compound, symmetry, theory, result
AlB2-type CrB2, P6/mmm, PBE, cell volume V 23.07 Å³; number of atoms in the cell 3; volume per atom 7.690 Å³
Sc2In2AlN5, C2/m, r²SCAN, unit cell volume (20 atoms) 227.3 Å³
Pd7Sb, Fm-3m, HSEsol, conventional cell volume (Z = 4) 479.0 Å³; volume per atom 14.97 Å³
LaLuGa2O6, R32, r2SCAN+D3(BJ)-ATM, cell volume (hexagonal axes) 336.7 Å³; number of atoms in the cell 30